| Crystal | Symmetry | Method | Result |
|---|---|---|---|
| monoclinic ZnHgCd3Te5 | Cm, no. 8 | PET-MAD-S 1.6 (machine-learned potential) | unit cell volume 677.8 Å³; number of formula units Z 2; volume per atom 33.89 Å³ |
| trigonal ordered Hf0.5Zr0.5Co2Si | P3m1, no. 156 | r²SCAN | unit cell volume (24 atoms) 310.1 Å³; volume per atom 12.92 Å³ |
| orthorhombic CaInLaTe3 | Cmcm, no. 63 | PET-OMat-S (machine-learned potential) | cell volume V (24 atoms) 980.1 Å³ |
| orthorhombic AuVNb | Cmmm, no. 65 | r²SCAN | conventional cell volume (12 atoms) 193.5 Å³ |
| hexagonal Pt5Th3 | P-62m, no. 189 | r²SCAN | volume of the unit cell (Z = 1) 176.2 Å³ |
| monoclinic KCsNH5 | Cm, no. 8 | GGA-PBEsol | volume of the unit cell 276.5 Å³; number of formula units Z 2 |
| monoclinic ordered Zr0.125Ti0.875N | C2/m, no. 12 | GGA-PBEsol | unit-cell volume (32 atoms) 308.3 Å³ |
| monoclinic Ta2NF7 | C2/m, no. 12 | HSE | volume of the conventional unit cell (Z = 2) 302.6 Å³ |
| MnTa2(P2O7)3 | P21/c | r2SCAN+U | volume of the conventional unit cell (60 atoms) 816.0 Å³ |
| trigonal Bi2SnSb2 | P-3m1, no. 164 | r²SCAN | conventional cell volume (Z = 3) 475.4 Å³; volume per atom 31.69 Å³ |
| orthorhombic Cd3PbSeTe3 | Pmm2, no. 25 | r²SCAN | unit-cell volume (Z = 1) 291.3 Å³ |
| monoclinic WTi2Cr3O16 | P21/m, no. 11 | r2SCAN+rVV10 | unit cell volume 589.2 Å³; number of formula units Z 2 |
| Li2Ag4(CO3)3 | P1 | r2SCAN+D4 | cell volume V (18 atoms) 205.4 Å³ |
| rhombohedral GaAlBaB2O7 | R3, no. 146 | GGA-PBEsol | cell volume V (hexagonal axes) 546.1 Å³; number of atoms in the cell 36 |
| tetragonal AlBP2 | P-4m2, no. 115 | PET-MAD-S 1.6 (machine-learned potential) | unit cell volume (4 atoms) 63.10 Å³; volume per atom 15.78 Å³ |
| trigonal MoTaAs2 | P-3m1, no. 164 | GGA-PBEsol | unit cell volume (4 atoms) 65.38 Å³; volume per atom 16.34 Å³ |